Calculated properties

When a neutral Ag self-interstitial (Ag(i)) in KAgCl3 (C2/c) (30 atoms per supercell) is calculated with r²SCAN, the computed largest energy gap near the Fermi level is 2.797 eV and the computed occupied-unoccupied gap is 0.000 eV.